{"compound": "Al₂BN₂P", "space_group": "#44", "method": "r2SCAN", "unit-cell volume (Z = 2) [Å³]": 133.6}
{"compound": "TiRh4Pt", "space_group": "F-43m", "method": "SCAN+rVV10", "unit-cell volume (24 atoms) [Å³]": 352.4}
{"compound": "gallium orthovanadate", "space_group": "#12", "method": "r2SCAN+U", "unit-cell volume (48 atoms) [Å³]": 562.6}
{"compound": "In2GaAlSb4", "space_group": "I-4", "method": "LDA", "unit-cell volume [Å³]": 491.7, "number of atoms in the cell": 16}
{"compound": "LiNiPdO₄", "space_group": "#74", "method": "r2SCAN+U", "unit-cell volume [Å³]": 287.3, "number of atoms in the cell": 28}
{"compound": "K₃Cl₂I", "space_group": "#187", "method": "MACE-MPA-0+D3(BJ) (machine-learned potential)", "unit-cell volume (6 atoms) [Å³]": 209.0}
{"compound": "Hg4SeTe3", "space_group": "Pm", "method": "PBEsol+D3", "unit-cell volume [Å³]": 259.1, "number of formula units Z": 1}
{"compound": "La₃AuO₆", "space_group": "#10", "method": "SevenNet-0+D3(BJ) (machine-learned potential)", "unit-cell volume (Z = 1) [Å³]": 153.6}
{"compound": "ordered CaTa₀.₅Nb₀.₅O₂F", "space_group": "#28", "method": "r2SCAN", "unit-cell volume (40 atoms) [Å³]": 506.8}
{"compound": "Th₃Pd₄", "space_group": "#148", "method": "r2SCAN+rVV10", "unit-cell volume (hexagonal axes, 42 atoms) [Å³]": 941.6, "volume per atom [Å³]": 22.42}
{"compound": "D88 Zr₅Si₃", "method": "r2SCAN+rVV10", "unit-cell volume (Z = 2) [Å³]": 306.7}
{"compound": "Ba3Ta2O8", "space_group": "R-3m", "method": "MACE-MPA-0 (machine-learned potential)", "unit-cell volume (hexagonal axes) [Å³]": 718.4, "number of atoms in the cell": 39}